Simulation summary

| formula | symmetry | case | functional | electron-phonon coupling strength λ | mean free path of electrons at 300 K [nm] | observed |
|---|---|---|---|---|---|---|
| Cu | Fm-3m | at 12 GPa | r2SCAN | 0.110 | 45.42 | Cu (Fm-3m) at ambient pressure: electron–phonon coupling constant 0.08 (femtosecond pump-probe reflectivity) |